First-principles data

Ca8NiCu2 (C2/m) by r²SCAN+rVV10 => reflectance (λ = 450 nm) 57 %, reflectance (λ = 550 nm) 68 %, reflectance (λ = 633 nm) 70 %, reflectance (λ = 650 nm) 70 %